At the GGA-PBE level, cadmium thiogallate (CdGa2S4) shows a ΔEf of -0.7 eV/atom.
According to HSE06, a substitutional Al impurity at the Sn site in chalcopyrite ZnSnSb2 has a charge-state transition level (0/1-) referenced to the VBM of 0.02 eV and a charge-state transition level (0/1-) under the CBM of 0.56 eV.